V<sub>2</sub>GeO [R3m, rhombohedral] was studied in MACE-MPA-0 (machine-learned potential) (remark: doubtful: it relaxed to a cell whose proportions differ from the given one's by over 8%), where its unit cell volume (hexagonal axes) equals 165.7 Å³, its number of formula units Z equals 3 and its volume per atom equals 13.81 Å³. Ga<sub>3</sub>Tl<sub>3</sub>Se<sub>5</sub>Te [Cm, monoclinic] was studied in r2SCAN+D4, where its unit cell volume (Z = 2) equals 693.1 Å³. Within PBEsol, antiperovskite InTi<sub>3</sub>N is found to have a unit cell volume of 71.51 Å³ and a number of atoms in the cell of 5. AlB2-type TiB<sub>2</sub> [P6/mmm, hexagonal] was studied in PBE, where its unit cell volume equals 25.74 Å³ and its number of formula units Z equals 1. Within PBE, B2 RuSc is found to have a unit cell volume of 33.08 Å³ and a number of atoms in the cell of 2. Within r²SCAN, Sc2MnSi2 [C2/m] is found to have a unit cell volume of 343.2 Å³ and a number of formula units Z of 4. Within SevenNet-l3i5 (machine-learned potential), AlCaAgTe<sub>3</sub> [P1, triclinic] (remark: doubtful) is found to have a unit cell volume of 191.5 Å³ and a number of atoms in the cell of 6. layered hexagonal MoMgN<sub>2</sub> was studied in HSE06, where its unit cell volume (8 atoms) equals 76.00 Å³ and its volume per atom equals 9.500 Å³. SnSTe [Aem2, orthorhombic] was studied in rev-vdW-DF2, where its unit cell volume equals 326.7 Å³ and its number of formula units Z equals 4. PtAg8 [I4/mmm] was studied in PBEsol, where its unit cell volume (Z = 2) equals 295.1 Å³. GaBAl<sub>4</sub>N<sub>6</sub> [Cm, monoclinic] was studied in PBE, where its unit cell volume (Z = 2) equals 240.8 Å³. Within PBE, hcp In [P6<sub>3</sub>/mmc, hexagonal] is found to have a unit cell volume of 55.51 Å³ and a number of atoms in the cell of 2.